Mg2YAs2 (P-3m1)
functional: r2SCAN
absorption of a small sphere in water (400 to 700 nm): 8.0 μm²/μm³
absorption of a small sphere in water (700 to 1350 nm): 16 μm²/μm³

SrCo2Zn9 (I41/amd)
functional: r2SCAN
field gradient Vzz (Sr): 0.85 ×10²¹ V/m²
field gradient's asymmetry (Sr): 0.00
quadrupole coupling size (Sr): 6.29 MHz
highest NQR line (Sr): 1.05 MHz
field gradient Vzz (Co): 6.34 ×10²¹ V/m²
field gradient's asymmetry (Co): 0.72

MoDy2O5 (P2/m)
functional: HSE06
remark: 4f levels left out
calculated least direct gap: 1.72 eV

MoMgF6 (P-31c)
functional: HSE12s
calculated band gap: 2.78 eV

NbWMo (I4mm)
functional: r2SCAN
bulk modulus: 254 GPa

TaMo5 (Cmmm)
functional: LDA
density of states within about 0.2 eV of the Fermi level: 0.528 states/eV per atom

PrZnSbO (P4/nmm)
functional: r2SCAN
remark: 4f levels left out
gap slope with pressure: -3.7 meV/GPa
calculated gap slope with log volume: 0.25 eV
calculated least direct gap slope with log volume: 0.25 eV
hydrostatic bulk modulus: 66.4 GPa

Rb5OBr (C2/c)
functional: r2SCAN+rVV10
electrons per atom (filled shells, Rb 4p): 6.0
band centre from the Fermi level (filled shells, Rb 4p): -13.10 eV
electrons per atom (filled shells, O 2p): 5.4
band centre from the Fermi level (filled shells, O 2p): -1.89 eV
electrons per atom (filled shells, Br 4p): 5.7
band centre from the Fermi level (filled shells, Br 4p): -4.75 eV

Mg4Pt2In3 (C2/m)
functional: r2SCAN
shear modulus: 33.9 GPa
Young's modulus: 87.7 GPa
Poisson ratio: 0.29
density: 7.66 g/cm³
hydrostatic bulk modulus: 66.8 GPa
universal anisotropy index: 1.3

LaAg3Zn2 (Cmcm)
functional: r2SCAN
electrons per atom (filled shells, La 5d): 2.4
band centre from the Fermi level (filled shells, La 5d): -2.08 eV
electrons per atom (filled shells, La 4f): 0.2
band centre from the Fermi level (filled shells, La 4f): -1.78 eV
electrons per atom (filled shells, Ag 4d): 9.8
band centre from the Fermi level (filled shells, Ag 4d): -5.21 eV

CuNiF6 (R-3)
functional: RPA@r2SCAN
formation energy: -1.50 eV/atom

La8P3NS3 (R-3m)
functional: PET-OMat-S (machine-learned potential)
volume: 27.3 Å³/atom

Mn7H4P6O24 (P-1)
functional: r2SCAN+U
electrons per atom (filled shells, O 2p): 5.1
band centre from the valence band top (filled shells, O 2p): -4.54 eV

Mg3Sr2 (Cmce)
functional: r2SCAN
mean Bader basin volume (Sr): 26.8 Å³
mean Bader basin volume (Mg): 41.7 Å³

V5Sb4(310) slab (I4/m), Sb-terminated, with V, Sb and V beneath
functional: r2SCAN
surface energy: 0.73 J/m2

KAgYBr5 (C2/c)
functional: r2SCAN+rVV10
nearest neighbours (Ag–Br): 2.67 Å
nearest neighbours (Y–Br): 2.76 Å
nearest neighbours (K–Br): 3.19 Å

SrRhV2O8 (P-3m1)
functional: r2SCAN
field gradient Vzz (Sr): -10.5 ×10²¹ V/m²
field gradient's asymmetry (Sr): 0.00
quadrupole coupling size (Sr): 77.4 MHz
highest NQR line (Sr): 12.9 MHz
field gradient Vzz (Rh): -6.82 ×10²¹ V/m²
field gradient's asymmetry (Rh): 0.00

CsPO2 (P3_121)
functional: PBEsol
formation energy: -1.86 eV/atom

InZnBa4 (P4/mmm)
functional: r2SCAN+rVV10
nearest neighbours (Ba–Zn): 3.50 Å
nearest neighbours (Ba–In): 3.59 Å

AuNaRbSb (Ama2)
functional: r2SCAN+D4
lowest optical phonon at the zone centre (negative if imaginary): 34.78 cm⁻¹

rhombohedral Bi2Te2S(0001)/rhombohedral KPrO2(10-14) interface, lattice match 2
functional: r2SCAN+rVV10 with HSE06 band edges
remark: 4f levels left out
valence offset (film less substrate): 0.503 eV
conduction offset (film less substrate): -4.29 eV

cubic Ti2C, Cu as a dilute alloying solute
functional: r2SCAN
remark: it replaces Ti; with a chemical potential of 0.0 eV for the replaced atom
heat of solution from its element: 2.88 eV

Sr2Ag2AsPO8 (Amm2), +1% uniaxial strain along [010]
functional: PBEsol
lowest optical phonon at the zone centre (negative if imaginary): 36.25 cm⁻¹
mean electronic relative permittivity: 3.659
long-wavelength refractive index (mean over directions): 1.913

BaSrNiO4 (I4mm)
functional: HSE06
calculated gap of one spin: 2.82 eV

Al2VHf3C2 (P3m1)
functional: SG4
remark: doubtful: it includes the strain energy of another functional's geometry
formation energy: -0.64 eV/atom

Ag3FrS2 (P-3m1)
functional: PBEsol
lowest optical phonon at the zone centre (negative if imaginary): 40.47 cm⁻¹
mean electronic relative permittivity: 4.910
long-wavelength refractive index (mean over directions): 2.216
birefringence (extraordinary less ordinary index): -0.400

GaSiAsSe (P3m1)
functional: r2SCAN+rVV10 and r2SCAN
hole Frohlich coupling: 0.243
hole polaron binding: 7.8 meV
hole polaron mass: 0.33 m_e
mean longitudinal polar phonon: 32 meV

ZrTiO4 (P1)
functional: r2SCAN
remark: signs depend on the cell's orientation
Pockels coefficient (r31): -0.84 pm/V
Pockels coefficient (r13): -0.64 pm/V
Pockels coefficient (r61): -0.62 pm/V
Pockels coefficient (r12): -0.61 pm/V
Pockels coefficient (r41): -0.46 pm/V
Pockels coefficient (r62): 0.46 pm/V

PdCoZr2 (C2/m)
functional: r2SCAN
plasma frequency: 2.34 eV
rms Fermi velocity: 2.74 ×10⁵ m/s
resistivity times mean free path: 27.2 ×10⁻¹⁶ Ω m²
lowest plasma frequency: 2.05 eV
highest plasma frequency: 2.68 eV
resistivity times mean free path along best axis: 22.9 ×10⁻¹⁶ Ω m²

Sn4Co8CaSr (I422)
functional: PBEsol+DMFT
calculated band gap: 0.00 eV

antimony triiodide/tin monosulfide van der Waals heterostructure
functional: HSE06 with r2SCAN's spin-orbit shift
calculated lower sheet's gap: 2.126 eV
calculated upper sheet's gap: 2.416 eV

AlB2-type GdSi2
functional: r2SCAN
largest spin moment within a sphere: 7.12 μB